Task: estimate the r2SCAN+U shifted to the HSE06 gap result for V5O6(BO3) [Cmc21].
Answer: long-wavelength index of refraction 2.00, ε_inf 4.02, refractive index at a wavelength of 589 nm 2.12, Δn(λ → ∞) 0.053, birefringence (λ = 589 nm) 0.078 and optical absorption edge at 1 μm⁻¹ (direct transitions only) 2.65 eV

Task: estimate the r2SCAN+rVV10 shifted to the HSE06 gap result for IrF5 [C2/c].
Answer: long-wavelength index of refraction 2.00, ε_inf 4.01, refractive index at a wavelength of 589 nm 2.00, Δn(λ → ∞) 0.141, birefringence (λ = 589 nm) 0.470 and optical absorption edge at 1 μm⁻¹ (direct transitions only) 1.82 eV

Q: What does r2SCAN+rVV10 shifted to the HSE06 gap give for orthorhombic ScCuSrTe2Se [Cmcm]?
A: The long-wavelength index of refraction is 2.96, the ε_inf is 8.74, the refractive index at a wavelength of 589 nm is 3.43, the Δn(λ → ∞) is 0.120, the birefringence (λ = 589 nm) is 0.095 and the optical absorption edge at 1 μm⁻¹ (direct transitions only) is 1.54 eV.

Q: What does r2SCAN+rVV10 shifted to the HSE06 gap give for trigonal Pb4AtBr7 [P3m1]?
A: The long-wavelength index of refraction is 2.27, the ε_inf is 5.16, the refractive index at a wavelength of 589 nm is 2.41, the Δn(λ → ∞) is 0.080, the birefringence (λ = 589 nm) is 0.096 and the ν_d is 12.

Task: estimate the r2SCAN shifted to the HSE06 gap result for orthorhombic PuNp2S6 [Immm].
Answer: long-wavelength index of refraction 3.03, ε_inf 9.17, refractive index at a wavelength of 589 nm 3.54, Δn(λ → ∞) 0.023, birefringence (λ = 589 nm) 0.308 and optical absorption edge at 1 μm⁻¹ (direct transitions only) 1.41 eV

Task: estimate the r2SCAN+rVV10 shifted to the HSE06 gap result for trigonal YBaLiBr6 [P-31c].
Answer: long-wavelength index of refraction 1.80, ε_inf 3.22, refractive index at a wavelength of 589 nm 1.83, Δn(λ → ∞) 0.006, birefringence (λ = 589 nm) 0.006 and ν_d 31

Task: estimate the r2SCAN shifted to the HSE06 gap result for Sr(IO3)2·H2O [C2/c].
Answer: long-wavelength index of refraction 1.87, ε_inf 3.49, refractive index at a wavelength of 589 nm 1.91, Δn(λ → ∞) 0.122, birefringence (λ = 589 nm) 0.134 and ν_d 31

Q: What does r2SCAN shifted to the HSE06 gap give for orthorhombic Y3SbO7 [Cmcm]?
A: The long-wavelength index of refraction is 1.92, the ε_inf is 3.68, the refractive index at a wavelength of 589 nm is 1.95, the Δn(λ → ∞) is 0.009, the birefringence (λ = 589 nm) is 0.010 and the ν_d is 46.

Q: What does r2SCAN shifted to the HSE06 gap give for Rb3In(OH)6 [R-3c]?
A: The long-wavelength index of refraction is 1.57, the ε_inf is 2.46, the refractive index at a wavelength of 589 nm is 1.59, the Δn(λ → ∞) is 0.014, the birefringence (λ = 589 nm) is 0.011 and the ν_d is 50.

Task: estimate the r2SCAN shifted to the HSE06 gap result for orthorhombic MgAgF3 [Pnma].
Answer: long-wavelength index of refraction 1.57, ε_inf 2.46, refractive index at a wavelength of 589 nm 1.58, Δn(λ → ∞) 0.002, birefringence (λ = 589 nm) 0.002 and ν_d 64

Task: estimate the r2SCAN shifted to the HSE06 gap result for monoclinic TiRhLi4O6 [C2].
Answer: long-wavelength index of refraction 2.37, ε_inf 5.60, refractive index at a wavelength of 589 nm 2.19, Δn(λ → ∞) 0.423, birefringence (λ = 589 nm) 1.281 and optical absorption edge at 1 μm⁻¹ (direct transitions only) 1.67 eV

Task: estimate the r2SCAN+rVV10 shifted to the HSE06 gap result for orthorhombic ordered KI0.8Cl0.2 [Immm].
Answer: long-wavelength index of refraction 1.70, ε_inf 2.88, refractive index at a wavelength of 589 nm 1.73, Δn(λ → ∞) 0.004, birefringence (λ = 589 nm) 0.005 and ν_d 29

Task: estimate the r2SCAN shifted to the HSE06 gap result for orthorhombic CeTlF5 [Immm].
Answer: long-wavelength index of refraction 1.57, ε_inf 2.46, refractive index at a wavelength of 589 nm 1.60, Δn(λ → ∞) 0.129, birefringence (λ = 589 nm) 0.157 and ν_d 19

Q: What does r2SCAN+rVV10 shifted to the HSE06 gap give for monoclinic SnBaS2 [Pm]?
A: The long-wavelength index of refraction is 2.78, the ε_inf is 7.75, the refractive index at a wavelength of 589 nm is 3.15, the Δn(λ → ∞) is 0.399, the birefringence (λ = 589 nm) is 0.884 and the optical absorption edge at 1 μm⁻¹ (direct transitions only) is 1.33 eV.

Task: estimate the r2SCAN shifted to the HSE06 gap result for cubic Hg3SrCs4F12 [Im-3m].
Answer: long-wavelength index of refraction 1.61, ε_inf 2.60, refractive index at a wavelength of 589 nm 1.63, ν_d 40, optical absorption edge at 1 μm⁻¹ (direct transitions only) 4.84 eV and computed onset energy in excess of the band gap E_g 1.43 eV

Q: What does r2SCAN+rVV10 shifted to the HSE06 gap give for orthorhombic AgC6F5 [Cmcm]?
A: The long-wavelength index of refraction is 1.81, the ε_inf is 3.28, the refractive index at a wavelength of 589 nm is 1.87, the Δn(λ → ∞) is 0.349, the birefringence (λ = 589 nm) is 0.390 and the ν_d is 19.

Task: estimate the r2SCAN+rVV10 shifted to the HSE06 gap result for triclinic AlAgBr2Cl2 [P1].
Answer: long-wavelength index of refraction 1.76, ε_inf 3.11, refractive index at a wavelength of 589 nm 1.79, Δn(λ → ∞) 0.037, birefringence (λ = 589 nm) 0.041 and ν_d 37

Q: What does r2SCAN shifted to the HSE06 gap give for monoclinic Cr5KSe8 [C2/m]?
A: The long-wavelength index of refraction is 3.29, the ε_inf is 10.8, the refractive index at a wavelength of 589 nm is 3.32, the Δn(λ → ∞) is 0.196, the birefringence (λ = 589 nm) is 0.733 and the optical absorption edge at 1 μm⁻¹ (direct transitions only) is 1.23 eV.

Q: What does r2SCAN shifted to the HSE06 gap give for hexagonal Bi4CaSi3O13 [P6_3]?
A: The long-wavelength index of refraction is 2.05, the ε_inf is 4.19, the refractive index at a wavelength of 589 nm is 2.10, the Δn(λ → ∞) is 0.030, the birefringence (λ = 589 nm) is 0.037 and the ν_d is 29.

Task: estimate the r2SCAN shifted to the HSE06 gap result for orthorhombic RuCsTeO6 [Imma].
Answer: long-wavelength index of refraction 2.37, ε_inf 5.64, refractive index at a wavelength of 589 nm 2.77, Δn(λ → ∞) 0.468, birefringence (λ = 589 nm) 0.938 and optical absorption edge at 1 μm⁻¹ (direct transitions only) 2.25 eV

Q: What does r2SCAN+rVV10 shifted to the HSE06 gap give for BaLaNiS3 [Cmcm]?
A: The long-wavelength index of refraction is 2.51, the ε_inf is 6.30, the refractive index at a wavelength of 589 nm is 2.51, the Δn(λ → ∞) is 0.145, the birefringence (λ = 589 nm) is 0.223 and the optical absorption edge at 1 μm⁻¹ (direct transitions only) is 1.80 eV.

Task: estimate the r2SCAN+rVV10 shifted to the HSE06 gap result for trigonal CaSb4Te7 [P-3m1].
Answer: long-wavelength index of refraction 5.06, ε_inf 25.6, refractive index at a wavelength of 589 nm 5.20, Δn(λ → ∞) 0.497, birefringence (λ = 589 nm) 2.195 and optical absorption edge at 1 μm⁻¹ (direct transitions only) 0.75 eV

Task: estimate the r2SCAN+U shifted to the HSE06 gap result for magnetoplumbite-type Fe12SrO19.
Answer: long-wavelength index of refraction 2.27, ε_inf 5.17, refractive index at a wavelength of 589 nm 2.41, Δn(λ → ∞) 0.084, birefringence (λ = 589 nm) 0.095 and ν_d 11

Q: What does r2SCAN shifted to the HSE06 gap give for trigonal PdLiCsF6 [P312]?
A: The long-wavelength index of refraction is 1.57, the ε_inf is 2.47, the refractive index at a wavelength of 589 nm is 1.60, the Δn(λ → ∞) is 0.012, the birefringence (λ = 589 nm) is 0.013 and the ν_d is 33.

Task: estimate the r2SCAN shifted to the HSE06 gap with spin–orbit coupling result for rhombohedral TlBiSe2O8 [R-3].
Answer: long-wavelength index of refraction 1.95, ε_inf 3.80, refractive index at a wavelength of 589 nm 2.01, Δn(λ → ∞) 0.018, birefringence (λ = 589 nm) 0.020 and ν_d 23

Q: What does r2SCAN+U shifted to the HSE06 gap give for monoclinic Mn3Co3Cu2O16 [Cm]?
A: The long-wavelength index of refraction is 3.34, the ε_inf is 11.2, the refractive index at a wavelength of 589 nm is 3.38, the Δn(λ → ∞) is 0.363, the birefringence (λ = 589 nm) is 0.026 and the optical absorption edge at 1 μm⁻¹ (direct transitions only) is 1.45 eV.

Q: What does r2SCAN+rVV10 shifted to the HSE06 gap give for C6H4B2Cl6N2Se [C2/c]?
A: The long-wavelength index of refraction is 1.94, the ε_inf is 3.75, the refractive index at a wavelength of 589 nm is 2.11, the Δn(λ → ∞) is 0.457, the birefringence (λ = 589 nm) is 0.697 and the optical absorption edge at 1 μm⁻¹ (direct transitions only) is 2.63 eV.

Task: estimate the r2SCAN shifted to the HSE06 gap result for orthorhombic RaGeN2 [Cmce].
Answer: long-wavelength index of refraction 2.27, ε_inf 5.14, refractive index at a wavelength of 589 nm 2.35, Δn(λ → ∞) 0.015, birefringence (λ = 589 nm) 0.025 and ν_d 21

Q: What does r2SCAN shifted to the HSE06 gap give for hexagonal BeLi6O4 [P6_3mc]?
A: The long-wavelength index of refraction is 1.63, the ε_inf is 2.67, the refractive index at a wavelength of 589 nm is 1.65, the Δn(λ → ∞) is 0.014, the birefringence (λ = 589 nm) is 0.015 and the ν_d is 63.

Q: What does r2SCAN+rVV10 shifted to the HSE06 gap give for LiTlZrBr6 [P-31c]?
A: The long-wavelength index of refraction is 2.03, the ε_inf is 4.13, the refractive index at a wavelength of 589 nm is 2.14, the Δn(λ → ∞) is 0.027, the birefringence (λ = 589 nm) is 0.041 and the ν_d is 12.

Task: estimate the r2SCAN+U shifted to the HSE06 gap result for orthorhombic PdNiPbO4 [Imma].
Answer: long-wavelength index of refraction 3.43, ε_inf 11.8, refractive index at a wavelength of 589 nm 3.00, Δn(λ → ∞) 0.671, birefringence (λ = 589 nm) 1.356 and optical absorption edge at 1 μm⁻¹ (direct transitions only) 1.03 eV

Task: estimate the r2SCAN+U shifted to the HSE06 gap result for K3Ce2YO6 [C2/m].
Answer: long-wavelength index of refraction 1.82, ε_inf 3.33, refractive index at a wavelength of 589 nm 1.86, Δn(λ → ∞) 0.081, birefringence (λ = 589 nm) 0.085 and ν_d 25